First-principles data

Hf2Ti7MnNb2N12 (Cm, #8) (close pair) was studied in DFT (PBEsol) (remark: doubtful: the reference from which the result counts may be unsound), where its interaction energy of the pair (negative for attraction) equals 0.121 eV.
Within HSE06 hybrid DFT, Ca6GaAu7 (P1, #1) (far pair) (remark: doubtful: it includes the strain energy of another functional's geometry) is found to have an interaction energy of the pair (negative for attraction) of -0.214 eV.
Hf7NbRh2Zn2 (Cm, #8) (close pair) was studied in GAM (remark: doubtful: it includes the strain energy of another functional's geometry), where its interaction energy of the pair (negative for attraction) equals -0.067 eV.